CeZnGe in P6_3/mmc, no. 194
functional: PBEsol+SOC
remark: other calculations of this phase find no net moment
total magnetic moment per formula unit: 0.52 μB

Hg3Mo2O8 in C2/m, no. 12
functional: r²SCAN+D4
total magnetic moment: 0.00 μB per formula unit

CuAl5TeS7 in P-3m1, no. 164
functional: r²SCAN+rVV10
magnetic moment: 0.00 μB per formula unit

Cr(BF4)F in C2/c, no. 15
functional: r²SCAN+U
net moment: 4.00 μB/formula unit

PbLaBi3Nb2O11Te in C2/m, no. 12
functional: r²SCAN
net magnetic moment: 0.00 μB per formula unit

MnCoP in P-62m, no. 189
functional: PBE
total magnetization: 3.05 μB per formula unit

RbFeCl3 in Amm2, no. 38
functional: PBE
total magnetic moment per formula unit: 0.00 μ_B

NaBaNb2O6 in P4/mmm, no. 123
functional: r²SCAN
total magnetization: 0.00 μB per formula unit